Simulation summary

Crystal  Space group  Method  Remark  Result
Tc$_{3}$Ge$_{2}$As  P2$_{1}$2$_{1}$2$_{1}$  r2SCAN+rVV10  -  density 9.79 g/cm³; energy above competing phases 41 meV/atom; cohesive energy 5.38 eV/atom; states at Fermi level 0.72 per eV per atom
MoMnSi  Pnma  DFT-r2SCAN  -  density 7.32 g/cm³; energy above competing phases 4 meV/atom; cohesive energy 4.87 eV/atom; states at Fermi level 0.36 per eV per atom
Nb$_{2}$Se$_{9}$  P$\bar{1}$  r2SCAN+rVV10  -  density 5.21 g/cm³; energy above competing phases -6 meV/atom; cohesive energy 4.03 eV/atom
amorphous Ge43Se36Te21  -  r2SCAN+rVV10  a learned potential made the glass  density 4.92 g/cm³
glassy Hf-Si-Al-O (cation ratio Hf:Si:Al = 74:18:8)  -  r2SCAN+rVV10  a learned potential made the glass  density 7.461 g/cm³; Young's modulus 125.599 GPa; mean coordination of the cations 5.701; mean bond length 2.018 Å; formation energy -3.525 eV/atom
glassy Ti-La-Hf-O (cation ratio Ti:La:Hf = 71:17:12)  -  r2SCAN+rVV10  a learned potential made the glass  density 5.169 g/cm³; Young's modulus 109.927 GPa; mean coordination of the cations 6.188; mean bond length 2.097 Å; formation energy -3.467 eV/atom
Ti$_{3}$CrC$_{4}$  P6$_{3}$/mmc  DFT-r2SCAN  -  density 5.26 g/cm³; cohesive energy 6.72 eV/atom; states at Fermi level 0.079 per eV per atom
glassy Zn-Ga-Si-In-O (cation ratio Zn:Ga:Si:In = 62:17:12:9)  -  r2SCAN+rVV10  a learned potential made the glass  density 5.25 g/cm³